Calculated properties

[r²SCAN shifted to the HSE06 gap] BaSrBiSbO6 [R3]: threshold energy for direct absorption of 1 per micrometer = 3.99 eV, calculated blueshift of the absorption onset from the bandgap = 0.88 eV, threshold energy for direct absorption of 10 per micrometer = 4.02 eV, 589 nm absorption coefficient due to k-conserving transitions = 0.00 per μm, ideal solar conversion efficiency of a 0.5 micron thick PV cell without phonon-assisted absorption = 0.0 %
[r²SCAN+rVV10 with HSE06 band edges] Cu(001) bonded to fluorite-type PbF2(110): electron injection barrier = 2.38 eV
[DFT-r2SCAN] Ba3Pt8Zn [R3m]: interband ε_2 at 3 eV = 14, interband ε_2 at 5 eV = 7.4
[DFT-r2SCAN] Mg3Sn2 [R-3c]: shear modulus of elasticity = 16.3 GPa, modulus of elasticity = 43.9 GPa, Poisson coefficient = 0.34, density = 4.11 g cm⁻³, K = 46.9 GPa, universal anisotropy index A^U = 7.4
[MACE-MPA-0 (machine-learned potential)] Co3PtN [Pm-3m]: lowest Γ-point phonon frequency excluding acoustic modes (imaginary reported as negative) = 88.38 cm^-1
[r²SCAN+U] EuIrGe2 [Cmcm]: Curie-Weiss temperature θ_CW = -36 K
[r²SCAN+U] V3O4F2 [P2_1]: formation enthalpy = -2.72 eV per atom
[r²SCAN+U] FeTiTaO6 [P4_2nm], (110) facet, 3 O termination above Fe2Ti2Ta2O6: surface energy per unit area = 0.96 J/m2